Simulation summary

Calculations on PtAu2Cu9 (P-3m1, no. 164) with PBEsol yield a wavenumber of the lowest-lying optical phonon at the Brillouin zone centre (negative if imaginary) of 72.53 1/cm.